First-principles data

In2AgCu3 [P1, No. 1] / r2SCAN+rVV10 / unit cell volume: 94.63 Å³ / number of atoms in the cell: 6
Al3Rh2Re [P4/mmm, No. 123] / PET-OMat-S (machine-learned potential) / unit cell volume (Z = 1): 82.83 Å³
ZrGeO4 [P2/c] / MACE-MPA-0 (machine-learned potential) / unit cell volume: 153.5 Å³ / number of formula units Z: 2 / volume per atom: 12.79 Å³
tetragonal CsO2 / PET-OMAD-S (machine-learned potential) / unit cell volume: 132.8 Å³ / number of formula units Z: 2